Within r2SCAN, V$_{4}$AlSn [P4/mmm, no. 123] is found to have an imaginary part of the dielectric constant due to interband transitions at 3 eV of 25 and an imaginary part of the dielectric constant due to interband transitions at 5 eV of 9.2.

Within r2SCAN, SrPd$_{2}$SiP [I4mm, no. 107] is found to have a distance between the nearest silicon and phosphorus atoms of 2.31 Å, a distance between the nearest palladium and silicon atoms of 2.47 Å and a distance between the nearest strontium and phosphorus atoms of 3.19 Å.

Holes in Ba3CrN3 [P63/m] was studied in r²SCAN+SOC (remark: The undoped crystal's own electrons and holes change the coefficient by 10 μV/K or more up to 10²⁰ per cm³ at 300 K, up to 10²¹ at 600 K and up to 10²¹ at 900 K, and the second set's often at heavier doping and lower temperature too. Those values, of which some even have their sign reversed, hang on the overlap, and on giving electrons and holes the same relaxation time. r2SCAN can close a real gap. HSE06 gives these bands no gap), where its thermopower at room temperature for a doping level of 1e+18 cm⁻³ equals -14 uV/K, its thermopower at room temperature for a doping level of 1e+19 cm⁻³ equals -14 uV/K, its thermopower at room temperature for a doping level of 1e+20 cm⁻³ equals -13 uV/K and its thermopower at room temperature for a doping level of 1e+21 cm⁻³ equals -15 uV/K.

Within optB86b-vdW, zinc blende ZnSe [F$\bar{4}$3m, no. 216] is found to have an elastic stiffness constant C$_{33}$ of 82.8 GPa, an elastic stiffness constant C$_{44}$ of 37.6 GPa and an elastic stiffness constant C$_{66}$ of 37.6 GPa. As measured, it has a C44 of 40.5 GPa (cubic).

Ca$_{4}$SbBr$_{5}$ [C2/m, no. 12] was studied in r²SCAN+rVV10, where its mean Bader effective charge Q$_{B}$ of Ca equals 1.51 e, its mean Bader effective charge Q$_{B}$ of Sb equals -1.93 e and its mean Bader effective charge Q$_{B}$ of Br equals -0.82 e.

Within r²SCAN+rVV10 with HSE06 band edges, a N substitutional on Se in Cd$_{3}$SeS$_{2}$ [Fdd2, no. 43] (growth conditions giving the lowest defect formation energy) (remark: further charges may be stable) is found to have an E$_{form}$ at the VBM (q = +1) of 4.01 eV, an E$_{form}$ at the VBM (q = 0) of 3.49 eV and an E$_{form}$ at the VBM (q = -1) of 3.95 eV.

Within r2SCAN, Ac$_{3}$Al$_{4}$Si$_{6}$ [P$\bar{3}$m1, no. 164] is found to have a ρλ along the worst axis of 229 ×10⁻¹⁶ Ω m².

Within r²SCAN+rVV10, Pb$_{2}$PaCl$_{8}$ [C2/m, no. 12] is found to have a net spin moment of 0.1 μB per atom.